First-principles data

formula	symmetry	method	result
Al₅OsSc₃	P6̄2m	r2SCAN meta-GGA	unit-cell volume (Z = 1) 164.1 Å³
quartz-type boron phosphate	-	PET-OMAD-S (machine-learned potential)	cell volume V 174.6 Å³; number of formula units Z 3
Al₂CNb₃	P4₁32	r2SCAN meta-GGA	unit cell volume (24 atoms) 357.1 Å³; volume per atom 14.88 Å³
NbZn₂	I4/mmm	MS-PBEl	unit cell volume (Z = 2) 90.71 Å³; volume per atom 15.12 Å³
I₆RbSr₂Tl	R3	r²SCAN+SOC	unit cell volume (hexagonal axes, Z = 3) 1478 Å³; volume per atom 49.28 Å³
GePb	I4̄m2	r2SCAN meta-GGA	cell volume V 102.6 Å³; number of atoms in the cell 4; volume per atom 25.64 Å³
Cd₃S₂Te	Cc	MACE-MPA-0+D3(BJ) (machine-learned potential)	unit cell volume 674.4 Å³; number of atoms in the cell 24
CdF₄Sr	P4/mmm	r2SCAN meta-GGA	conventional cell volume (Z = 1) 87.24 Å³
O₆ScY₃	R3	r2SCAN meta-GGA	volume of the conventional unit cell (hexagonal axes) 412.5 Å³; number of formula units Z 3; volume per atom 13.75 Å³
Nb2Se5	I4/mmm	CHGNet 0.3.0 (machine-learned potential)	volume of the conventional unit cell 580.0 Å³; number of atoms in the cell 14
Cs4SSe	P4/mmm	LAK	unit-cell volume 290.6 Å³; number of formula units Z 1
AuHfPtRh	Pmmm	optB86b-vdW	conventional cell volume 64.69 Å³; number of atoms in the cell 4
CaN₂O₄SrTa₂	Pm	AM05	cell volume 128.8 Å³; number of formula units Z 1
MnZn₂	Pmn2₁	SevenNet-l3i5 (machine-learned potential)	unit-cell volume (Z = 4) 169.2 Å³
Gd₂CuO₄ (gadolinium cuprate)	I4/mmm	DFT (PBEsol)	volume of the unit cell (Z = 2) 175.4 Å³
AgKLiO₄V	I4̄	DFT (PBEsol)	volume of the conventional unit cell (16 atoms) 215.0 Å³
SeTe₃Zn₄	P4/mmm	DFT-LDA	volume of the unit cell (8 atoms) 166.7 Å³
Al₂Fe₂IrRuTi₂	P4̄m2	r2SCAN meta-GGA	volume of the unit cell 105.8 Å³; number of formula units Z 1
CdHgTe₂	R3m	DFT (PBEsol)	unit-cell volume (hexagonal axes) 410.3 Å³; number of atoms in the cell 12
Au₂S₄SnZn	I4̄2m	MACE-MPA-0 (machine-learned potential)	conventional cell volume 370.7 Å³; number of atoms in the cell 16
AlCo₄Ta₃	P4/mmm	r2SCAN meta-GGA	unit cell volume (8 atoms) 106.0 Å³
H₆Li₂MgZn	R3	N12	volume of the conventional unit cell (hexagonal axes) 256.6 Å³; number of formula units Z 3
I₂Rb	I4/mmm	WC	volume of the conventional unit cell 581.4 Å³; number of formula units Z 4
AlNZr₂ MAX phase	-	MACE-MPA-0 (machine-learned potential)	volume of the conventional unit cell 131.6 Å³; number of formula units Z 2; volume per atom 16.45 Å³
MoNbSSe₃	P3m1	HSE06+D3(BJ)	unit cell volume (6 atoms) 113.9 Å³
CuGaY₄Zn₂	R3̄m	MACE-MPA-0 (machine-learned potential)	unit cell volume (hexagonal axes, Z = 3) 540.0 Å³; volume per atom 22.50 Å³
Ba₂Bi₂O₇	C2/m	r2SCAN meta-GGA	unit-cell volume 477.3 Å³; number of atoms in the cell 22; volume per atom 21.70 Å³
gamma-vanadium dihydride	Fm3̄m	DFT (PBE)	cell volume V 74.76 Å³; number of atoms in the cell 12; volume per atom 6.230 Å³
Al₂Ca	I4₁/amd	SevenNet-0 (machine-learned potential)	unit cell volume 257.9 Å³; number of formula units Z 4
Ca4GaSn	P4/mmm	r2SCAN meta-GGA	unit cell volume 207.0 Å³; number of atoms in the cell 6
AgSc₂Zn₁₆	R3m	r2SCAN meta-GGA	volume of the unit cell (hexagonal axes, Z = 3) 857.9 Å³
C₃GeSi₂	P6₃mc	DFT (PBE)	unit cell volume (12 atoms) 133.4 Å³